When Y3In3HfTe8 (space group R-3m) is calculated with r2SCAN+rVV10, the Re(ε) at 633 nm is 14 and the imaginary permittivity ε″ at 633 nm is 6.4.
When Y5Al2As (space group I4/mcm, tetragonal) is calculated with r2SCAN, the Re(ε) at 633 nm is -2.8 and the imaginary permittivity ε″ at 633 nm is 15.
When LaPdAl4 (space group Pmma, orthorhombic) is calculated with r2SCAN, the Re(ε) at 633 nm is 2.4 and the imaginary permittivity ε″ at 633 nm is 29.
We ran r2SCAN on YCuGa (space group Pnma, orthorhombic) and found that its Re(ε) at 633 nm is -6.1 and its imaginary permittivity ε″ at 633 nm is 13.
When Y6AuZn2 (space group Immm) is calculated with r2SCAN, the Re(ε) at 633 nm is -6.2 and the imaginary permittivity ε″ at 633 nm is 16.
When MnGeON (space group P4/nmm, tetragonal) is calculated with r2SCAN+rVV10, the Re(ε) at 633 nm is 9.8 and the imaginary permittivity ε″ at 633 nm is 3.2.
When NbRuSi (space group Ima2, orthorhombic) is calculated with r2SCAN, the Re(ε) at 633 nm is 11 and the imaginary permittivity ε″ at 633 nm is 31.
We ran r2SCAN on Sc2Nb (space group C2/m, monoclinic) and found that its Re(ε) at 633 nm is -0.81 and its imaginary permittivity ε″ at 633 nm is 30.
We ran r2SCAN on AgAuIn4 (space group P4/mmm) and found that its Re(ε) at 633 nm is -26 and its imaginary permittivity ε″ at 633 nm is 39.
When NbRh2 (space group Pnma, orthorhombic) is calculated with r2SCAN, the Re(ε) at 633 nm is 8.1 and the imaginary permittivity ε″ at 633 nm is 33.
When SrNiSi (space group P21/c) is calculated with r2SCAN, the Re(ε) at 633 nm is 0.49 and the imaginary permittivity ε″ at 633 nm is 12.
We ran r2SCAN on Ni8Si (space group I4/mmm) and found that its Re(ε) at 633 nm is -11 and its imaginary permittivity ε″ at 633 nm is 21.
We ran r2SCAN+rVV10 on Ba3Au4Sb4 (space group C2/m, monoclinic) and found that its Re(ε) at 633 nm is 2.9 and its imaginary permittivity ε″ at 633 nm is 17.
We ran r2SCAN on Heusler ScPt2Sn and found that its Re(ε) at 633 nm is -7.9 and its imaginary permittivity ε″ at 633 nm is 6.6.
We ran r2SCAN on ZrNbRh6 (space group P63/mmc, hexagonal) and found that its Re(ε) at 633 nm is 11 and its imaginary permittivity ε″ at 633 nm is 31.
We ran r2SCAN on Ti4GeC3 (space group P63/mmc, hexagonal) and found that its Re(ε) at 633 nm is 3.9 and its imaginary permittivity ε″ at 633 nm is 25.